ordered NaMg0.5Cd0.5F3 (R3) was studied in SevenNet-0 (machine-learned potential), where its bulk modulus equals 54 GPa.
Within r2SCAN+rVV10, Cd4In4IrLi3Pd4 (P-43m) is found to have a bulk modulus of 109 GPa.
Within r2SCAN meta-GGA, Cu2InPd5 (I4/mmm) is found to have a bulk modulus of 165 GPa.
HfLa2Rh4Sn3 (P-4m2) was studied in PET-MAD-S 1.6 (machine-learned potential), where its bulk modulus equals 106 GPa.
Within r2SCAN meta-GGA, NbRuSi (Ima2) is found to have a bulk modulus of 243 GPa.
Within r2SCAN meta-GGA, Zr5TiPd4 (P4/mmm) is found to have a bulk modulus of 130 GPa.
Co5HfSc4 (P4/mmm) was studied in r2SCAN meta-GGA, where its bulk modulus equals 111 GPa.
AgCaSbTe3 (P21/m) was studied in r2SCAN+rVV10, where its bulk modulus equals 38 GPa.
LaO6PtSb (P312) was studied in r2SCAN meta-GGA, where its bulk modulus equals 150 GPa.
Within DFT (PBEsol), Ca3ZnAl3In2 (P-62m) is found to have a bulk modulus of 51 GPa.
Within r2SCAN+rVV10, NiTaTe5 (Cmcm) is found to have a bulk modulus of 37 GPa.
Within DFT (PBEsol), CoRhW2 (Pmm2) is found to have a bulk modulus of 311 GPa.
AcO3Rh (Pm-3m) was studied in r2SCAN meta-GGA, where its bulk modulus equals 195 GPa.
Within DFT (PBEsol), B2 MnNi (Pm-3m) is found to have a bulk modulus of 178 GPa.
B2P2O7F2 (C2) was studied in r2SCAN meta-GGA, where its bulk modulus equals 30 GPa.
Within r2SCAN+rVV10, Ba2GaS5Sb (Pnma) is found to have a bulk modulus of 34 GPa.